First-principles data

- Ca3YRhO6 in R-3c: r2SCAN shifted to the HSE06 gap static index of refraction (electronic only) 2.05, ε∞ 4.22, refractive index at a wavelength of 589 nm 2.10, optical birefringence (λ → ∞) 0.109, double refraction for 589 nm light 0.120, Abbe's number 30
- GaSnBrCl2 in P21/m: r2SCAN+rVV10 formation enthalpy -0.9 eV atom⁻¹
- Zr3Pt2AuAl3 in No. 189: DFT (r2SCAN) shortest Pt–Al distance 2.60 Å, shortest Au–Al distance 2.65 Å, shortest Zr–Pt distance 2.87 Å
- AlB2-type tantalum diboride: HSEsol formation enthalpy -0.8 eV atom⁻¹ [expt.: formation enthalpy -50.2 kcal/mol]